DFT results

At the r2SCAN meta-GGA level, Mn14CoRu [Cmmm] shows a cell volume of 453.8 Å³ and a number of atoms in the cell of 32.